Formula  Space group  Functional  Remark  Result
SrSeF6  C2/m  PBEsol  doubtful  unit cell volume 309.3 Å³; number of atoms in the cell 16
Lu2O2Te  P-3m1  PET-OMat-S (machine-learned potential)  -  unit cell volume (Z = 1) 89.22 Å³; volume per atom 17.84 Å³
Li2N3Cl  P42/mmc  PBE  -  unit cell volume (12 atoms) 224.3 Å³
Al5NAs4  Imm2  SCAN+rVV10  -  unit cell volume 391.8 Å³; number of atoms in the cell 20